{"compound": "InO₃Sm", "space_group": "No. 62", "method": "HSE06 hybrid DFT", "remark": "4f moments left out", "magnetic moment [μB per formula unit]": 0.00}
{"compound": "K2NaUCl6", "space_group": "Fm-3m", "method": "PBEsol+U", "remark": "another spin order may be lower", "magnetic moment [μB per formula unit]": 3.0}
{"compound": "Ca₄NiPtY₂", "space_group": "No. 38", "method": "r2SCAN meta-GGA", "magnetic moment [μB per formula unit]": 1.49}
{"compound": "MgZn(SeCN)4", "space_group": "R3", "method": "r2SCAN meta-GGA", "magnetic moment [μB per formula unit]": 0.00}